First-principles data

tetragonal FeSbO₄ (I4₁md, tetragonal) by r²SCAN+U → highest magnetic moment on any atom 4.00 μB, magnetic energy difference ΔE = E_other − EFM (lowest-energy other order) -102 meV per magnetic atom